LiSnOBr [P21/m], (001)-oriented surface by rev-vdW-DF2 -> surface ionization potential (IP) 6.0 eV
La2Ni2Si [I4/mmm], (103)-oriented surface, no spin by r2SCAN (remark: perhaps lowered by a distortion) -> E_surf 0.4 J/m²